{"compound": "YNi5Ge2", "space_group": "Immm, #71", "method": "r2SCAN", "per-atom electron population of the occupied Y(4d) states": 2.2, "centroid of the occupied Y 4d PDOS (EF = 0) [eV]": -2.78, "per-atom electron population of the occupied Ni(3d) states": 8.9, "centroid of the occupied Ni 3d PDOS (EF = 0) [eV]": -2.07, "per-atom electron population of the occupied Ge(4s) states": 1.4, "centroid of the occupied Ge 4s PDOS (EF = 0) [eV]": -9.76}
{"compound": "6H-A Ba3NiSb2O9", "method": "r²SCAN+U", "per-atom electron population of the occupied Ba(5p) states": 5.9, "centroid of the occupied Ba 5p PDOS (E_VBM = 0) [eV]": -10.45, "per-atom electron population of the occupied Ni(3d) states": 8.2, "centroid of the occupied Ni 3d PDOS (E_VBM = 0) [eV]": -2.29, "per-atom electron population of the occupied Sb(5s) states": 0.7, "centroid of the occupied Sb 5s PDOS (E_VBM = 0) [eV]": -7.59}
{"compound": "christelite (Cu2Zn3(SO4)2(OH)6·4H2O)", "method": "r²SCAN+U", "per-atom electron population of the occupied S(3p) states": 1.2, "centroid of the occupied S 3p PDOS (E_VBM = 0) [eV]": -6.56, "per-atom electron population of the occupied O(2p) states": 5.1, "centroid of the occupied O 2p PDOS (E_VBM = 0) [eV]": -3.82}
{"compound": "BaNd2NiO5", "space_group": "Immm", "method": "r²SCAN+U", "per-atom electron population of the occupied Ba(5p) states": 5.9, "centroid of the occupied Ba 5p PDOS (E_VBM = 0) [eV]": -11.85, "per-atom electron population of the occupied Nd(5d) states": 1.3, "centroid of the occupied Nd 5d PDOS (E_VBM = 0) [eV]": -2.76, "per-atom electron population of the occupied Ni(3d) states": 8.2, "centroid of the occupied Ni 3d PDOS (E_VBM = 0) [eV]": -2.83}
{"compound": "Cr2PaSbO8", "space_group": "I-4m2, #119", "method": "r²SCAN+U", "per-atom electron population of the occupied Sb(5s) states": 1.7, "centroid of the occupied Sb 5s PDOS (E_VBM = 0) [eV]": -6.77, "per-atom electron population of the occupied Sb(5p) states": 1.2, "centroid of the occupied Sb 5p PDOS (E_VBM = 0) [eV]": -5.93, "per-atom electron population of the occupied O(2p) states": 4.8, "centroid of the occupied O 2p PDOS (E_VBM = 0) [eV]": -4.36}
{"compound": "alpha-Ta2C", "space_group": "P-3m1", "method": "r2SCAN", "per-atom electron population of the occupied Ta(5d) states": 3.8, "centroid of the occupied Ta 5d PDOS (EF = 0) [eV]": -3.15, "per-atom electron population of the occupied C(2p) states": 3.3, "centroid of the occupied C 2p PDOS (EF = 0) [eV]": -4.96}
{"compound": "Ba(O2)5", "space_group": "P4/mmm, #123", "method": "r²SCAN+rVV10", "per-atom electron population of the occupied Ba(5p) states": 5.9, "centroid of the occupied Ba 5p PDOS (E_VBM = 0) [eV]": -12.84, "per-atom electron population of the occupied O(2p) states": 3.9, "centroid of the occupied O 2p PDOS (E_VBM = 0) [eV]": -5.86}
{"compound": "C12H14ClN5O2S", "space_group": "P-1, #2", "method": "r²SCAN+rVV10", "per-atom electron population of the occupied C(2p) states": 2.6, "centroid of the occupied C 2p PDOS (E_VBM = 0) [eV]": -5.50, "per-atom electron population of the occupied H(1s) states": 0.6, "centroid of the occupied H 1s PDOS (E_VBM = 0) [eV]": -6.21, "per-atom electron population of the occupied O(2p) states": 4.6, "centroid of the occupied O 2p PDOS (E_VBM = 0) [eV]": -4.17}
{"compound": "K5(AsO4)F2", "space_group": "Amm2, #38", "method": "r2SCAN", "per-atom electron population of the occupied O(2p) states": 5.1, "centroid of the occupied O 2p PDOS (E_VBM = 0) [eV]": -1.35, "per-atom electron population of the occupied F(2p) states": 5.8, "centroid of the occupied F 2p PDOS (E_VBM = 0) [eV]": -1.96}
{"compound": "Rb2Li2PaTe4", "space_group": "C2/m, #12", "method": "r²SCAN+rVV10", "per-atom electron population of the occupied Rb(4p) states": 6.0, "centroid of the occupied Rb 4p PDOS (E_VBM = 0) [eV]": -11.80, "per-atom electron population of the occupied Pa(6d) states": 2.5, "per-atom electron population of the occupied Pa(5f) states": 1.8, "centroid of the occupied Pa 5f PDOS (E_VBM = 0) [eV]": -0.69, "per-atom electron population of the occupied Te(5s) states": 1.7}
{"compound": "BaPtAl3", "space_group": "I4mm, #107", "method": "r2SCAN", "per-atom electron population of the occupied Ba(5p) states": 5.9, "centroid of the occupied Ba 5p PDOS (EF = 0) [eV]": -13.06, "per-atom electron population of the occupied Pt(5d) states": 9.1, "centroid of the occupied Pt 5d PDOS (EF = 0) [eV]": -3.52, "per-atom electron population of the occupied Al(3p) states": 2.3, "centroid of the occupied Al 3p PDOS (EF = 0) [eV]": -2.73}
{"compound": "quadruple perovskite BiMn7O12", "space_group": "C2/m, #12", "method": "r²SCAN+U", "per-atom electron population of the occupied O(2p) states": 5.1, "centroid of the occupied O 2p PDOS (EF = 0) [eV]": -4.54}